formula & functional & work of interfacial separation [J/m²] & minimum distance across the interface d_min [Å] & interface dipole (ID) [eV] \\
\hline
film of InP(110) on Cu2CdGeTe4(001) & r²SCAN+rVV10 & 0.55 & 2.21 & -0.05 \\